Calculated properties

KMn2Ti2O7 (Imm2) / HSE06 / calculated band gap: 0.00 eV
tetragonal Ba₂PtO₄ (No. 139) / HSE06 / calculated band gap: 0.00 eV
triclinic AlPS₃Se (No. 1), -0.8% (001) biaxial strain / HSE06 / calculated band gap: 3.00 eV
monoclinic CaCd₂Br₆ (No. 12) / HSE06 / calculated band gap: 4.18 eV
orthorhombic K₂Bi(IO₃)₅ (No. 39) / HSE06 / calculated band gap: 4.31 eV
La2Cr4SiGe3C2 (I4mm) / PBEsol+DMFT / calculated band gap: 0.00 eV
Ti2Sn3S10 (P-3m1) / HISS / calculated band gap: 1.64 eV
Ca2PuO6 (Pnnm) / HSE06 / calculated band gap: 2.43 eV